crystal & space group & theory & remark & result \\
\hline
monoclinic Zn$_{2}$CuBSe$_{4}$ & C2 & r²SCAN & - & conventional cell volume 315.7 Å³; number of atoms in the cell 16 \\
triclinic K$_{2}$Se$_{2}$O$_{7}$ & P1 & r²SCAN & - & conventional cell volume 189.5 Å³; number of atoms in the cell 11; volume per atom 17.23 Å³ \\
Ca3Pt2Cu2Si4 & Immm & r²SCAN & - & conventional cell volume (Z = 2) 409.2 Å³ \\
monoclinic InCsS$_{2}$ & C2/c & GGA-PBEsol & - & conventional cell volume (16 atoms) 547.7 Å³ \\
monoclinic Ni$_{2}$Pt$_{5}$Co$_{2}$Mn & P2/m & SevenNet-0 (machine-learned potential) & - & conventional cell volume 135.9 Å³; number of formula units Z 1 \\
monoclinic AlGaLu$_{2}$O$_{6}$ & Cm & MACE-MPA-0 (machine-learned potential) & - & conventional cell volume 238.9 Å³; number of formula units Z 2 \\
tetragonal Rh$_{4}$TiAl$_{3}$ & P4/mmm & BEEF-vdW & - & conventional cell volume 112.1 Å³; number of formula units Z 1 \\
rhombohedral SnSbSe$_{3}$ & R-3 & HSE06+D3(BJ) & - & conventional cell volume (hexagonal axes, 30 atoms) 798.3 Å³ \\
tetragonal ScBa$_{2}$O$_{4}$ & I4/mmm & MACE-MPA-0 (machine-learned potential) & - & conventional cell volume (14 atoms) 238.5 Å³; volume per atom 17.04 Å³ \\
Sc3HfC2S2 & P3m1 & r²SCAN & - & conventional cell volume (Z = 1) 121.6 Å³ \\
rock-salt HfN & Fm-3m & optB88-vdW & - & conventional cell volume (Z = 4) 92.17 Å³; volume per atom 11.52 Å³ \\
orthorhombic VTi$_{2}$C$_{3}$ & Immm & r2SCAN+SOC & - & conventional cell volume 116.2 Å³; number of formula units Z 2 \\
triclinic MgLiSc$_{4}$ & P-1 & r²SCAN & - & conventional cell volume 280.5 Å³; number of formula units Z 2; volume per atom 23.38 Å³ \\
triclinic Al$_{5}$Zn & P-1 & MACE-MPA-0 (machine-learned potential) & doubtful & conventional cell volume 98.00 Å³; number of atoms in the cell 6 \\
ScBSe3 & I-4m2 & PET-MAD-S 1.6 (machine-learned potential) & - & conventional cell volume (10 atoms) 206.5 Å³ \\
cubic TcCaF$_{6}$ & Fm-3m & GGA-PBEsol & - & conventional cell volume 575.6 Å³; number of formula units Z 4 \\
monoclinic Co$_{2}$Ca$_{2}$CSi & C2/m & N12 & - & conventional cell volume 196.7 Å³; number of formula units Z 2 \\
scheelite-type lutetium orthovanadate & I4$_{1}$/a & GGA-PBEsol & - & conventional cell volume 268.5 Å³; number of atoms in the cell 24 \\
tetragonal BiLa$_{2}$O$_{2}$ & I4/mmm & SevenNet-l3i5 (machine-learned potential) & - & conventional cell volume (10 atoms) 239.0 Å³; volume per atom 23.90 Å³ \\
tetragonal Be$_{2}$SrN$_{2}$ & I4/mcm & PET-OMat-S (machine-learned potential) & - & conventional cell volume 240.9 Å³; number of atoms in the cell 20 \\
defect chalcopyrite cadmium indium telluride & I-4 & r²SCAN & - & conventional cell volume 509.0 Å³; number of formula units Z 2 \\
cubic Pd$_{12}$Ta & Im-3 & r²SCAN & - & conventional cell volume 406.3 Å³; number of atoms in the cell 26 \\
Zr5Sn3C & P63/mcm & GGA-PBEsol & - & conventional cell volume (Z = 2) 353.5 Å³ \\
TmCd3 & Pm-3m & rMS-RPBEl & - & conventional cell volume 97.34 Å³; number of atoms in the cell 4 \\
rhombohedral Mg$_{3}$ZnS$_{3}$Se & R3m & GGA-PBEsol & - & conventional cell volume (hexagonal axes) 540.2 Å³; number of formula units Z 3 \\
rhombohedral HfMnBr$_{6}$ & R-3 & PET-OMat-S (machine-learned potential) & - & conventional cell volume (hexagonal axes) 721.5 Å³; number of formula units Z 3 \\
orthorhombic phosphorus & Pmna & r2SCAN+rVV10 & - & conventional cell volume (4 atoms) 83.56 Å³ \\
hexagonal Al$_{3}$AuNi$_{2}$Y$_{3}$ & P-62m & GGA-PBEsol & - & conventional cell volume 167.3 Å³; number of formula units Z 1 \\
tetragonal AlTlPo$_{2}$ & I4/mcm & r²SCAN & - & conventional cell volume 543.5 Å³; number of atoms in the cell 16 \\
orthorhombic carbon diselenide & Pbcn & r2SCAN+D3(BJ) & - & conventional cell volume 356.3 Å³; number of atoms in the cell 12 \\
hexagonal Bi$_{2}$GaZr$_{3}$Hf$_{3}$ & P-62m & GGA-PBEsol & - & conventional cell volume (Z = 1) 195.5 Å³ \\
orthorhombic SnWS$_{4}$ & Imma & GGA-PBEsol & - & conventional cell volume (Z = 4) 535.6 Å³ \\